First-principles data

* ZrRuN2 (space group R-3m): WC unit cell volume (hexagonal axes, Z = 3) 125.0 Å³, volume per atom 10.42 Å³
* tetragonal La<sub>2</sub>TaVO<sub>8</sub> (space group I-4m2): vdW-DF-cx volume of the conventional unit cell (24 atoms) 381.2 Å³
* tetragonal HfZr<sub>2</sub>N<sub>3</sub> (space group I4/mmm): DFT-LDA volume of the conventional unit cell 137.4 Å³, number of formula units Z 2
* CeN (space group Fm-3m): r2SCAN meta-GGA volume of the conventional unit cell (8 atoms) 131.1 Å³, volume per atom 16.39 Å³
* tetragonal LaCoGe (space group I4<sub>1</sub>md): DFT (PBE) cell volume V 253.2 Å³, number of formula units Z 4
* rhombohedral ordered In<sub>1.5</sub>Ga<sub>0.5</sub>Te<sub>3</sub> (space group R3): HSE06 hybrid DFT unit-cell volume (hexagonal axes) 934.0 Å³, number of atoms in the cell 30
* rhombohedral aluminum nitride (space group R3m): r2SCAN meta-GGA cell volume V (hexagonal axes) 312.7 Å³, number of formula units Z 15, volume per atom 10.42 Å³
* tetragonal HgBe<sub>3</sub>Te<sub>4</sub> (space group I-42m): HSEsol unit cell volume (16 atoms) 391.5 Å³
* orthorhombic ordered In<sub>0.5</sub>Ga<sub>0.5</sub>P<sub>0.5</sub>Sb<sub>0.5</sub> (space group Pmm2): PET-MAD-S 1.6 (machine-learned potential) unit cell volume 108.5 Å³, number of atoms in the cell 4
* hexagonal Fe<sub>2</sub>BP<sub>3</sub>O<sub>12</sub> (space group P6<sub>3</sub>/m): BEEF-vdW unit-cell volume 433.1 Å³, number of formula units Z 2
* orthorhombic Ca<sub>2</sub>Ag<sub>5</sub>Zn<sub>5</sub> (space group Pmmm): r²SCAN+rVV10 unit-cell volume 221.8 Å³, number of formula units Z 1
* monoclinic TaNb<sub>3</sub>P<sub>4</sub> (space group C2): DFT-LDA unit cell volume 244.9 Å³, number of formula units Z 2, volume per atom 15.31 Å³
* monoclinic Sc<sub>2</sub>TiC<sub>2</sub> (space group C2/c): r²SCAN+SOC unit-cell volume (20 atoms) 288.5 Å³
* thorite (thorium silicate): r2SCAN meta-GGA unit cell volume 323.5 Å³, number of atoms in the cell 24, volume per atom 13.48 Å³
* tetragonal SrMnSn (space group P4/nmm): r2SCAN meta-GGA unit-cell volume 168.4 Å³, number of formula units Z 2
* hexagonal TaCu<sub>5</sub> (space group P-62m): ADP (force field) (remark: doubtful: it relaxed to a cell whose proportions differ from the given one's by over 8%) unit cell volume (6 atoms) 83.13 Å³, volume per atom 13.85 Å³